{"compound": "mercury tin fluoride HgSnF6", "space_group": "R-3", "method": "r²SCAN", "crystallographic density Dx [g/cc]": 5.91, "signed distance to the hull of all other phases (positive above) [meV per atom]": -32, "energy of cohesion [eV per atom]": 3.42}
{"compound": "BiMnF8", "space_group": "C2/m", "method": "r²SCAN+U", "crystallographic density Dx [g/cc]": 4.95}
{"compound": "Na2RhCdIn intermetallic", "space_group": "R3m", "method": "r²SCAN+rVV10", "crystallographic density Dx [g/cc]": 6.19, "signed distance to the hull of all other phases (positive above) [meV per atom]": 129, "energy of cohesion [eV per atom]": 2.53, "DOS at EF [per eV per atom]": 0.41}
{"compound": "ZnAs2O4", "space_group": "P21/c", "method": "r²SCAN", "crystallographic density Dx [g/cc]": 4.53, "signed distance to the hull of all other phases (positive above) [meV per atom]": -7, "energy of cohesion [eV per atom]": 4.06, "lab value": "density = 4.62 g/cm³ (leiteite, single crystal)"}
{"compound": "chromium nickel antimonide Cr7Ni2Sb8", "space_group": "Cm", "method": "r²SCAN", "crystallographic density Dx [g/cc]": 7.09, "signed distance to the hull of all other phases (positive above) [meV per atom]": 88, "energy of cohesion [eV per atom]": 3.26, "DOS at EF [per eV per atom]": 0.42}
{"compound": "La2Ti2O5Te2", "space_group": "I4/mmm", "method": "HSE06", "crystallographic density Dx [g/cc]": 5.47, "signed distance to the hull of all other phases (positive above) [meV per atom]": 108}
{"compound": "sodium tin phosphide NaSnP", "space_group": "P63mc", "method": "optB86b-vdW", "crystallographic density Dx [g/cc]": 3.76, "signed distance to the hull of all other phases (positive above) [meV per atom]": -38}
{"compound": "jadeite (AlNaSi2O6)", "space_group": "C2/c", "method": "r²SCAN", "crystallographic density Dx [g/cc]": 3.34, "signed distance to the hull of all other phases (positive above) [meV per atom]": -6, "energy of cohesion [eV per atom]": 6.11, "lab value": "density = 3.32 g/cm³ (pyroxene (jadeite))"}
{"compound": "K3Au4Zn5 intermetallic", "space_group": "R3m", "method": "r²SCAN+rVV10", "crystallographic density Dx [g/cc]": 8.18, "energy of cohesion [eV per atom]": 2.34, "DOS at EF [per eV per atom]": 0.29}
{"compound": "LiNb3Ir3Ga3 intermetallic", "space_group": "I-4m2", "method": "r²SCAN", "crystallographic density Dx [g/cc]": 10.72, "energy of cohesion [eV per atom]": 5.65, "DOS at EF [per eV per atom]": 1.05}
{"compound": "La2Ni2In intermetallic", "space_group": "Pbam", "method": "r²SCAN", "crystallographic density Dx [g/cc]": 7.41, "signed distance to the hull of all other phases (positive above) [meV per atom]": -8, "energy of cohesion [eV per atom]": 4.36, "DOS at EF [per eV per atom]": 0.61}
{"compound": "NbVMn", "space_group": "Imma", "method": "r²SCAN", "crystallographic density Dx [g/cc]": 7.59, "signed distance to the hull of all other phases (positive above) [meV per atom]": 48, "energy of cohesion [eV per atom]": 4.88, "DOS at EF [per eV per atom]": 0.60}
{"compound": "thallium ruthenium oxide TlRuO3", "space_group": "R-3", "method": "r²SCAN", "crystallographic density Dx [g/cc]": 7.00, "signed distance to the hull of all other phases (positive above) [meV per atom]": -6, "energy of cohesion [eV per atom]": 4.43}
{"compound": "Al2VO4(PO4)", "space_group": "P3121", "method": "r²SCAN+U", "crystallographic density Dx [g/cc]": 2.58, "signed distance to the hull of all other phases (positive above) [meV per atom]": 21}
{"compound": "Bi3O4Cl", "space_group": "C2/c", "method": "r²SCAN+rVV10", "crystallographic density Dx [g/cc]": 8.14, "signed distance to the hull of all other phases (positive above) [meV per atom]": 11, "energy of cohesion [eV per atom]": 3.95}
{"compound": "Sc2CF2", "space_group": "P-3m1", "method": "r²SCAN+rVV10", "crystallographic density Dx [g/cc]": 3.82, "signed distance to the hull of all other phases (positive above) [meV per atom]": -68, "energy of cohesion [eV per atom]": 6.31}